Computed values

r2SCAN predicts that Hf$_2$Nb$_2$Fe$_7$Rh in R3m has a net moment per formula unit of 0.00 μB.
r2SCAN gives MoNiP in P$\bar{6}$2m a net moment per formula unit of 0.00 μB.
r2SCAN predicts that Ca$_3$Si$_4$ in P$\bar{4}$m2 has a net moment per formula unit of 0.00 μB.
r2SCAN gives PdNbO$_4$ in P2/c (remark: the magnetic order is undecided) a net moment per formula unit of 0.00 μB.
r2SCAN predicts that Be$_2$VN$_3$ in P1 has a net moment per formula unit of 0.00 μB.
r2SCAN gives TaPd$_7$ in I4/mmm a net moment per formula unit of 0.00 μB.
r2SCAN predicts that Cs$_2$VF$_6$ in Cmcm has a net moment per formula unit of 1.00 μB.
r2SCAN predicts that Ni$_{11}$Pt$_2$B$_{12}$ in C2/m has a net moment per formula unit of 0.00 μB.